r2SCAN shifted to the HSE06 gap gives CaZrO3 (R3c) a refractive index at 589 nm (E ⊥ c) of 2.01 and a refractive index along the c axis at 589 nm of 1.97. In the lab, CaZrO3 (orthorhombic perovskite, Pnma) shows a refractive index of 2.06 (at 589 nm, greatest principal value) and a refractive index of 2.05 (at 589 nm, least principal value).
r2SCAN+U shifted to the HSE06 gap predicts that FeTi3V2(PO4)6 (R3) has a refractive index at 589 nm (E ⊥ c) of 1.84 and a refractive index along the c axis at 589 nm of 1.48.